Computed values

crystal  symmetry  theory  bulk elastic modulus [GPa]
Sr₂MnNi₃Ge₄  P-4m2, tetragonal  r2SCAN  86